La5Lu3O12 [Pm, #6] by DFT (PBEsol) -> unit cell volume 283.2 Å³, number of formula units Z 1
MnP-type platinum monogermanide by DFT (PBE) -> unit cell volume 134.8 Å³, number of atoms in the cell 8, volume per atom 16.85 Å³
CsThBr5 [C2/c, #15] by r²SCAN+rVV10 -> unit cell volume 1073 Å³, number of formula units Z 4
T2-MgAl2C2 [P-3m1] by DFT (PBE) -> unit cell volume 57.91 Å³, number of formula units Z 1
LiOsCa2O6 [Fm-3m] by PET-OMAD-S (machine-learned potential) -> unit cell volume (40 atoms) 439.8 Å³
U2Co2In [P4/mbm, #127] by MACE-MPA-0 (machine-learned potential) -> unit cell volume 182.2 Å³, number of formula units Z 2
H3Cl3O2 [Cm] by rev-vdW-DF2 -> unit cell volume (Z = 2) 319.7 Å³, volume per atom 19.98 Å³
Li3Zr2Ir4Te12 [P2/m] by r²SCAN+D4 -> unit cell volume (Z = 1) 530.9 Å³
BeB10C4 [C2] by DFT (r2SCAN) -> unit cell volume 211.5 Å³, number of atoms in the cell 30
MgAu6Sb [Fm-3m, #225] by r²SCAN+rVV10 -> unit cell volume (Z = 4) 580.5 Å³
Ag2POF5 [Imm2, #44] by r²SCANh -> unit cell volume 285.3 Å³, number of formula units Z 2
OsO4 [C2/c] by revPBE+D3 -> unit cell volume 337.6 Å³, number of formula units Z 4
C12H22ClNO4 [P21, #4] by r²SCAN+rVV10 -> unit cell volume 647.2 Å³, number of atoms in the cell 80
AgAsS [Pnma] by DFT (r2SCAN) -> unit cell volume 281.0 Å³, number of atoms in the cell 12
NbSn2 [I4/mcm, #140] by DFT (PBEsol) -> unit cell volume (12 atoms) 262.3 Å³
Mg4Rh2GeSi [P-6m2, #187] by DFT (r2SCAN) -> unit cell volume 136.0 Å³, number of formula units Z 1
TaSi2CGe2 [P3m1, #156] by DFT (PBEsol) -> unit cell volume (Z = 1) 92.33 Å³
LaAl3Si [I4mm, #107] by DFT (r2SCAN) -> unit cell volume (10 atoms) 201.8 Å³
Rb2AuIBr6 [P21/c, #14] by r²SCAN+rVV10 -> unit cell volume (20 atoms) 708.0 Å³
InGaN2 [P3m1, #156] by GFN1-xTB (tight binding) -> unit cell volume 59.91 Å³, number of atoms in the cell 4
Pt8SeS7 [P1] by hybrid DFT (HSE06) -> unit cell volume 277.3 Å³, number of formula units Z 1
SrMg6Al2 [P4/mmm, #123] by DFT (PBEsol) -> unit cell volume (Z = 1) 216.0 Å³
Ca7LaCo8N8 [I-4m2] by DFT (r2SCAN) -> unit cell volume 726.7 Å³, number of atoms in the cell 48
MgTcF6 [P-31c, #163] by DFT (r2SCAN) -> unit cell volume 198.7 Å³, number of atoms in the cell 16
Zn3O2Se [Cc, #9] by r²SCAN+rVV10 -> unit cell volume (Z = 4) 349.0 Å³
Ga4B2PSb5 [P3m1, #156] by DFT (r2SCAN) -> unit cell volume 284.3 Å³, number of formula units Z 1
Hf2ZrNbO8 [P-4m2, #115] by SevenNet-l3i5 (machine-learned potential) -> unit cell volume 137.2 Å³, number of formula units Z 1
AgAuI2 [C2/m] by r²SCAN+rVV10 -> unit cell volume (Z = 2) 255.6 Å³, volume per atom 31.95 Å³
ZrSnO4 [I41/a, #88] by DFT (LDA) -> unit cell volume (Z = 4) 265.8 Å³, volume per atom 11.07 Å³
TaGe [I41/amd, #141] by optB86b-vdW -> unit cell volume (Z = 4) 134.0 Å³
Cu3Pt [Pm-3m] by BEEF-vdW -> unit cell volume 53.05 Å³, number of formula units Z 1
Ta3Hg [Pm-3n, #223] by DFT (PBEsol) -> unit cell volume (Z = 2) 143.3 Å³, volume per atom 17.92 Å³